We ran DFT (r2SCAN) on the (0001) C3 Mo1 Re4 surface (space group P-6m2, #187) and found that its work function is 5.9 eV.